First-principles data

crystal  space group  case  method  remark  result  expt.
zinc-blende aluminum nitride  -  Se$_{\mathrm{N}}$ defect, sublattice concentration 1/16  HSEsol  doubtful  calculated largest E$_{g}$ near the Fermi energy 2.700 eV; total magnetic moment per cell 0.250 μB; largest local spin magnetic moment μ$_{spin}$ 0.004 μB  undoped AlN (zincblende, F-43m): band gap = 5.4 eV (indirect)
Ca2ScNbO6  P21/c  -  HSE06  -  calculated band gap E$_{g}$ 4.91 eV  -
InSeCl  Pmmn  -  derived from a calculation of effective masses (r2SCAN on HSE06+D3's structure, without spin-orbit coupling)  -  r2SCAN mean in-plane electron effective mass m$_{e}$* 0.41 m_e  -
rhombohedral molybdenum diboride  -  -  r2SCAN  -  flat-surface absorptance averaged over the solar spectrum 43 %; −ε$_{1}$/ε$_{2}$ at 450 nm 0.00; R at 450 nm 42 %; variation of reflectance R with polarisation at 450 nm 13 points  -
ScAlN$_{2}$  P4/mmm, no. 123  uniaxially strained by -1.5% along [110], zero transverse strain  GLLB-SC  -  directionally averaged hole effective mass (harmonic mean) 0.406 m_e  -
MgHgO$_{2}$  R-3m, no. 166  -  r2SCANh  -  calculated minimum direct energy gap 3.60 eV; ρ 8.06 g/cm³; energy above the convex hull of competing phases 8 meV/atom  -
pyrite-type MgSe$_{2}$  -  -  HSE06@PBE  -  calculated smallest valence-to-conduction band gap at the same k-point 2.743 eV  -
Li8Pd9Pb3  R-3m  -  PBE  -  atomic volume 18.0 A^3/atom  -
NaTmF4  Cmcm  -  r2SCAN  -  ρ 6.14 g/cm³; energy above the convex hull of competing phases 59 meV/atom  -
Ni$_{2}$RhCu$_{3}$Be$_{4}$  P4/mmm, no. 123  (001) facet  learned potential, on a structure that it relaxed and DFT didn't  -  hydrogen adatom adsorption energy E$_{ad}$ predicted by an ML potential on its own relaxed structure -0.31 eV; nitrogen adatom adsorption energy E$_{ad}$ predicted by an ML potential on its own relaxed structure 0.31 eV; E$_{ads}$(H) − E$_{ads}$(N) (MLIP relaxation and energies) -0.62 eV  -
HfSiC$_{2}$  P-4m2, no. 115  (001) biaxial strain, ε$_{∥}$ = +2%, ε$_{⊥}$ = 0  HSE06  -  calculated smallest valence-to-conduction band gap at the same k-point 0.712 eV  -
CuGaGe$_{2}$P$_{4}$  Pc, no. 7  -  HSE06  -  calculated minimum direct energy gap 1.48 eV  -
K2HgIBr3  P21  -  r2SCAN+rVV10  -  modulus of rigidity (G) 6 GPa; modulus of elasticity 16 GPa  -
Na5AgGe2S7  C2/c  -  r2SCAN, of the electrons alone, at long wavelengths  -  refractive index 2.073; linear birefringence 0.048  -
CuAu-ordered GaAlN$_{2}$  -  -  PBEsol  -  average electron effective mass 0.25 m_e  -
KCu2S2  Pnnm  -  r2SCAN, for the best-conducting or the mean polarisation  -  lowest plasmon excitation energy (polarization-averaged or polarized along the best-conducting direction) 1.75 eV  -
ThOs$_{3}$Si$_{2}$  P6/mmm, no. 191  -  r2SCAN  -  ρ 14.29 g/cm³; energy above the convex hull of competing phases 152 meV/atom; atomisation energy per atom 7.14 eV atom⁻¹; DOS(E$_{F}$) 0.79 per eV per atom  -
NbZn  P4/mmm, no. 123  -  r2SCAN  -  ρ 8.28 g/cm³; energy above the convex hull of competing phases 67 meV/atom; atomisation energy per atom 4.07 eV atom⁻¹; DOS(E$_{F}$) 0.43 per eV per atom  -
Cu$_{2}$MgS$_{2}$  I-42d, no. 122  -  HSE06  -  atomic volume 20.7 A^3/atom  -
bismuth oxyselenide  I4/mmm, no. 139  -  HSE06  -  calculated band gap E$_{g}$ 1.10 eV  -
rock-salt calcium sulphide  -  under biaxial strain of -0.75% in the (001) plane  LDA  -  calculated smallest valence-to-conduction band gap at the same k-point 2.793 eV  unstrained CaS (NaCl structure, Fm-3m): smallest direct gap = 5.34 eV (2 K, at X)
hexagonal close-packed calcium  -  initial structure: hcp  PBEsol  doubtful  phonon contribution to the basal-plane electrical resistivity at 300 K 9.569 micro-ohm cm; total EPC strength λ 0.077  Ca (Fm-3m): resistivity = 3.42 μΩ cm (298 K)
Rb$_{2}$NbO$_{3}$(OH)  P1, no. 1  -  r2SCAN  -  ΔE$_{f}$ -2.23 eV atom⁻¹  -
Y$_{3}$Ru  Pnma, no. 62  -  r2SCAN  -  ρ 5.69 g/cm³; energy above the convex hull of competing phases -11 meV/atom; atomisation energy per atom 4.96 eV atom⁻¹; DOS(E$_{F}$) 0.65 per eV per atom  -